Computed values

We ran DFT-HSE06 on a (100)-oriented surface of tetragonal SrRuPF (#129) (6.0-Å-thick slab) (remark: doubtful: it includes the strain energy of another functional's geometry) and found that its E$_{surf}$ is 1.31 J m-2.

When the (201) surface of Al2TeO6 (P42/mnm) is calculated with DFT-r2SCAN, the E$_{surf}$ is 1.69 J m-2.

We ran DFT-r2SCAN on the (110) surface of Y4Mg2C (Cmmm) (ending in half a plane of Y over Mg) and found that its E$_{surf}$ is 1.13 J m-2.

When the (10-14) surface of rhombohedral BiAlO3 (R3c) is calculated with DFT-r2SCAN, the E$_{surf}$ is 1.20 J m-2.

When the (100) surface of Zr5VSb2 (I4/mcm) is calculated with DFT-r2SCAN, the E$_{surf}$ is 1.26 J m-2.

When a (11-20)-oriented surface of trigonal SrLaAg$_{2}$Ge$_{2}$ (#164) (6.8-Å-thick slab) is calculated with PET-OMAD-S (machine-learned potential), the E$_{surf}$ is 1.05 J m-2.

When a (112)-oriented surface of orthorhombic HgSi$_{2}$O$_{4}$ (#74) is calculated with DFT-r2SCAN, the E$_{surf}$ is 1.21 J m-2.

We ran DFT-r2SCAN on the (112) surface of AlNbO3 (Cm) (remark: may be polar) and found that its E$_{surf}$ is 1.81 J m-2.